DFT results

1. 2-MnP4 (P-1), +1% biaxial strain in the (010) plane: HSE06 lowest optical phonon at the zone centre (negative if imaginary) 176.1 cm⁻¹
2. Y₂AgAuO₄ (P6̄m2, hexagonal): r2SCAN electron density of states mass 0.92 m_e, effective density of conduction states at 300 K 2.2e+19 per cm³, distance to the next conduction band 1.26 eV, hole mass 1.3 m_e, hole density of states mass 9.4 m_e, effective density of valence states at 300 K 7.2e+20 per cm³
3. HfTa₂N (P4/nmm, tetragonal): Eliashberg theory (on r2SCAN's linear response, with PBEsol's spin-orbit correction) Sommerfeld coefficient γ in r2SCAN, with any correction for spin-orbit coupling 8.59 mJ/(mol K²), superconducting temperature by anisotropic Eliashberg theory in r2SCAN, with any correction for spin-orbit coupling 2.7 K, electron-phonon coupling λ 0.596, superconducting temperature by isotropic Eliashberg theory in r2SCAN, with any correction for spin-orbit coupling 2.3 K, spread of the superconducting gap over the Fermi surface in r2SCAN, with any correction for spin-orbit coupling 63 %, London penetration depth without defects in r2SCAN, with any correction for spin-orbit coupling 56 nm
4. Hf₆ZrC₃N₄ (C2/m, monoclinic), neutral V_N (next to 3 Hf and 3 Zr), 42-atom cell, from the pure elements: PET-OMAD-S (machine-learned potential) defect formation energy 3.43 eV
5. In₀.₇₅Dy₀.₂₅TaO₄ (P2/c, monoclinic), random solid solution: r2SCAN mean nearest neighbour distances (In–O) 2.18 Å, mean nearest neighbour distances (Dy–O) 2.26 Å
6. Sr₅La₅CuNi₄O₂₀ (P1, triclinic): r2SCAN+U nearest neighbours (Ni–O) 1.88 Å, nearest neighbours (Cu–O) 1.92 Å, nearest neighbours (La–O) 2.37 Å, nearest neighbours (Sr–O) 2.45 Å
7. YCrSb₃ (Pbcm, orthorhombic): r2SCAN field gradient Vzz (Y) 2.35 ×10²¹ V/m², field gradient's asymmetry (Y) 0.66, field gradient Vzz (Cr) 0.80 ×10²¹ V/m², field gradient's asymmetry (Cr) 0.48, quadrupole coupling size (Cr) 2.91 MHz, highest NQR line (Cr) 1.51 MHz
8. Zr₄CuSnC₂ (P6̄m2, hexagonal): r2SCAN resistivity times mean free path along worst axis 24.7 ×10⁻¹⁶ Ω m²